Computed values

Task: estimate the r²SCAN result for Mn at the Ti position in a-O₆₆.₆₇Ti₃₃.₃₃ (mean over sites, Fermi level at the valence band's top, against δ-Mn and ω-Ti) (remark: the same calculation in HSE06 failed its lab check; a learned potential made the glass).
Answer: formation energy (charge +1) 3.68 eV, formation energy (charge 0) 4.35 eV, formation energy (charge -1) 6.21 eV and formation energy (charge -2) 8.71 eV